At the r2SCAN level, CaAgBiS3 [P21/m] shows a Fröhlich α (electrons) of 1.73, a polaron binding energy E_pol (electron) of 51 meV, an electron polaron effective mass of 0.68 m0, a Fröhlich α (holes) of 3.54 and a polaron binding energy E_p (holes) of 107 meV.

At the r2SCAN level, Ba2AgSbO6 [I4/m] shows a Fröhlich α (electrons) of 2.31, a polaron binding energy E_pol (electron) of 115 meV, an electron polaron effective mass of 3.7 m0 and a mean LO phonon frequency ω_LO of 48 meV.

According to r²SCAN+rVV10 and r²SCAN, CaHPO4·2H2O [Cc, no. 9] has a Fröhlich α (electrons) of 2.54, a polaron binding energy E_pol (electron) of 184 meV, an electron polaron effective mass of 0.84 m0, a Fröhlich α (holes) of 12.7 and a mean LO phonon frequency ω_LO of 70 meV.

At the r2SCAN level, high-temperature Ba3Y(BO3)3 shows a Fröhlich α (electrons) of 4.25, a polaron binding energy E_pol (electron) of 229 meV, an electron polaron effective mass of 3.7 m0, a Fröhlich α (holes) of 10.4 and a mean LO phonon frequency ω_LO of 51 meV.

At the r2SCAN level, Ba3Al10TiO20 [C2/m] shows a Fröhlich α (electrons) of 12.1 and a mean LO phonon frequency ω_LO of 61 meV.

At the r2SCAN level, Cd4Be3Si3O12Se [P-43n, no. 218] shows a Fröhlich α (electrons) of 2.01, a polaron binding energy E_pol (electron) of 108 meV, an electron polaron effective mass of 0.61 m0 and a mean LO phonon frequency ω_LO of 52 meV.

According to r2SCAN, Zr3O3N2 [Cm] has a Fröhlich α (electrons) of 2.26, a polaron binding energy E_pol (electron) of 196 meV, a Fröhlich α (holes) of 2.32, a polaron binding energy E_p (holes) of 203 meV and a mean LO phonon frequency ω_LO of 85 meV.

At the r2SCAN level, LiNbO3-type ZnSnO3 [R3c, no. 161] shows a Fröhlich α (electrons) of 1.19, a polaron binding energy E_pol (electron) of 75 meV, an electron polaron effective mass of 0.28 m0, a Fröhlich α (holes) of 4.73, a polaron binding energy E_p (holes) of 314 meV and a polaronic hole mass of 13 m0.

At the r2SCAN level, La2HfO5 [C2/c] shows a Fröhlich α (electrons) of 2.61, a polaron binding energy E_pol (electron) of 179 meV, an electron polaron effective mass of 1.5 m0 and a mean LO phonon frequency ω_LO of 66 meV.

At the r2SCAN level, Ba3ScRhO6 [R-3c, no. 167] shows a Fröhlich α (electrons) of 3.88, a polaron binding energy E_pol (electron) of 204 meV and a mean LO phonon frequency ω_LO of 50 meV.

According to r2SCAN, Bi3TiSbO9 [P2_1, no. 4] has a Fröhlich α (electrons) of 3.89, a polaron binding energy E_pol (electron) of 215 meV, a Fröhlich α (holes) of 5.73 and a mean LO phonon frequency ω_LO of 52 meV.

At the r2SCAN level, Ba4Nb2O9 [P6_3/m, no. 176] shows a Fröhlich α (electrons) of 3.86, a polaron binding energy E_pol (electron) of 209 meV, an electron polaron effective mass of 3.0 m0 and a mean LO phonon frequency ω_LO of 51 meV.

At the r2SCAN level, WN2 [Fd-3m] shows a Fröhlich α (electrons) of 0.354, a polaron binding energy E_pol (electron) of 47 meV, a Fröhlich α (holes) of 0.588 and a polaron binding energy E_p (holes) of 79 meV.

According to r2SCAN, BaSrTa2O7 [Immm, no. 71] has a Fröhlich α (electrons) of 2.63, a polaron binding energy E_pol (electron) of 184 meV and a mean LO phonon frequency ω_LO of 70 meV.

According to r²SCAN+rVV10 and r²SCAN, Mg3GeTe4 [I-42m, no. 121] has a Fröhlich α (electrons) of 0.986, a polaron binding energy E_pol (electron) of 23 meV, an electron polaron effective mass of 0.60 m0 and a mean LO phonon frequency ω_LO of 22 meV.

According to r2SCAN, Ca4YO(BO3)3 [Cm, no. 8] has a Fröhlich α (electrons) of 2.95, a polaron binding energy E_pol (electron) of 192 meV, an electron polaron effective mass of 1.3 m0, a Fröhlich α (holes) of 6.59 and a mean LO phonon frequency ω_LO of 62 meV.